MgCrO4 (space group C2/m)
functional: DFT-HSE06
high-frequency dielectric constant: 3.24
refractive index n: 1.80
refractive index anisotropy (Δn): 0.045
electronic zero-frequency reflectivity R(0): 0.082
optical polarizability: 7.55 Å³ per formula unit

RbSc3F10 (rubidium scandium fluoride) (space group Pmma, orthorhombic)
functional: DFT-HSE06
high-frequency dielectric constant: 2.22
refractive index n: 1.49
refractive index anisotropy (Δn): 0.028
electronic zero-frequency reflectivity R(0): 0.039
optical polarizability: 13.7 Å³ per formula unit